Simulation summary

Cl4Cs2RbTl (I4/mmm) was studied in GGA-PBEsol, where its harmonic average of the effective mass of holes over crystal directions equals 0.777 m_0, its Hill-averaged shear modulus G_H equals 7.21 GPa, its E_Hill equals 18.91 GPa, its stiffness matrix element C11 equals 38.40 GPa, its stiffness matrix element C12 equals 6.01 GPa and its stiffness matrix element C13 equals 6.05 GPa.
BiGa2Se4 (P4/nnc) was studied in r2SCAN+rVV10, where its electron DOS effective mass equals 3.4 m_0, its effective density of states for electrons at T = 300 K equals 1.5e+20 cm^-3, its energy distance from the lowest conduction band to the next equals 0.00 eV, its effective mass of a hole (m*_h) equals 0.97 m_0, its hole density-of-states effective mass equals 1.8 m_0 and its effective density of states in the valence band at 300 K equals 6.1e+19 cm^-3.
Within r2SCAN+rVV10, CdSn2F6·6H2O (P-1) (remark: without LO-TO splitting) is found to have a highest Γ-point phonon frequency of 3479 1/cm.
MgO3Se (Pnma) was studied in r²SCAN, where its hole effective mass along the c axis equals 2.0 m_0, its hole effective mass along the a axis equals 2.0 m_0 and its effective mass of holes in the b direction equals 5.6 m_0.
LaGa4 (Imma) was studied in r²SCAN, where its second-order elastic constant C11 equals 103 GPa, its second-order elastic constant C12 equals 47.6 GPa, its second-order elastic constant C13 equals 56.1 GPa, its second-order elastic constant C22 equals 124 GPa, its second-order elastic constant C23 equals 31.2 GPa and its second-order elastic constant C33 equals 120 GPa.
Hf7TiO16 (P1) was studied in r²SCAN (remark: signs depend on the cell's orientation), where its r22 Pockels coefficient equals 2.07 pm/V, its r43 Pockels coefficient equals 1.88 pm/V, its r33 Pockels coefficient equals -1.64 pm/V, its r13 Pockels coefficient equals 0.94 pm/V, its r53 Pockels coefficient equals -0.86 pm/V and its r12 Pockels coefficient equals -0.57 pm/V.
Within r²SCAN, the 57Fe Mössbauer spectrum of CaMg2FeH8 (P-3m1) is found to have an isomer shift at Fe nuclei relative to bcc Fe of -0.08 mm/s, a quadrupolar splitting for Fe of 0.16 mm/s, an electric field gradient (EFG) V_zz at iron nuclei of 0.96 ×10²¹ V/m² and an EFG asymmetry parameter η at the Fe site of 0.00.
O6Ru2Yb (P-31m) was studied in r²SCAN, where its average electron effective mass equals 5.10 m_0.